1. Sr5Ge2P6 in Pbam: r2SCAN+rVV10 shifted to the HSE06 gap RI at 589 nm (along a) 3.29, refractive index nb at 589 nm 3.24, refractive index n in the crystallographic c direction at λ = 589 nm 3.24
2. C16H16Se2 in P21/c, No. 14: r2SCAN+rVV10 shifted to the HSE06 gap refractive index nb at 589 nm 1.85, refractive index n at 35° from [100] (λ = 589 nm) 1.99, refractive index (589 nm, 28° from c) 2.05
3. Cs2TlMn2Cl7 in I4/mmm: r2SCAN+U+rVV10 shifted to the HSE06 gap n(E ⊥ c) at 589 nm 1.84, refractive index n in the crystallographic c direction at λ = 589 nm 1.83
4. BiCu2O4 in I41/a: r2SCAN shifted to the HSE06 gap n(E ⊥ c) at 589 nm 3.23, refractive index n in the crystallographic c direction at λ = 589 nm 3.87
5. Sr2MgS3 in P-3m1: r2SCAN shifted to the HSE06 gap n(E ⊥ c) at 589 nm 2.23, refractive index n in the crystallographic c direction at λ = 589 nm 2.24
6. Mn9Zn3O16 in P-4m2, No. 115: r2SCAN+U shifted to the HSE06 gap n(E ⊥ c) at 589 nm 2.32, refractive index n in the crystallographic c direction at λ = 589 nm 2.02
7. C8H8O2S2 in P-1, No. 2: r2SCAN+rVV10 shifted to the HSE06 gap refractive index n at 30° from [100] (λ = 589 nm) 1.89, 589 nm refractive index along an indicatrix axis inclined at 31° to b 2.00, refractive index (589 nm, 18° from c) 3.60
8. SnMn3O8 in P2, No. 3: r2SCAN+U shifted to the HSE06 gap refractive index n at 32° from [100] (λ = 589 nm) 2.78, 589 nm refractive index along an indicatrix axis inclined at 41° to b 2.87, 589 nm refractive index along an indicatrix axis inclined at 50° to b 2.88
9. BaSn2O3 in Pnn2: r2SCAN shifted to the HSE06 gap RI at 589 nm (along a) 2.80, refractive index nb at 589 nm 3.04, refractive index n in the crystallographic c direction at λ = 589 nm 2.48
10. Li2HgPdF8 in Cmmm: r2SCAN shifted to the HSE06 gap RI at 589 nm (along a) 1.80, refractive index nb at 589 nm 1.68, refractive index n in the crystallographic c direction at λ = 589 nm 1.75
11. FeHg2RbF8 in P-1, No. 2: r2SCAN+U shifted to the HSE06 gap refractive index n at 31° from [100] (λ = 589 nm) 1.57, 589 nm refractive index along an indicatrix axis inclined at 33° to b 1.62, refractive index (589 nm, 39° from c) 1.67
12. C18H17BrO4 in P-1, No. 2: r2SCAN+rVV10 shifted to the HSE06 gap refractive index n at 54° from [100] (λ = 589 nm) 1.57, refractive index (589 nm, 35° from c) 1.93, refractive index n at 40° from [100] (λ = 589 nm) 2.53
13. ZnCa2BaF8 in P-1, No. 2: r2SCAN shifted to the HSE06 gap refractive index n at 25° from [100] (λ = 589 nm) 1.48, 589 nm refractive index along an indicatrix axis inclined at 28° to b 1.48, refractive index (589 nm, 15° from c) 1.49
14. Sr7HfN6 in Pbcn: r2SCAN shifted to the HSE06 gap RI at 589 nm (along a) 2.60, refractive index nb at 589 nm 2.55, refractive index n in the crystallographic c direction at λ = 589 nm 2.58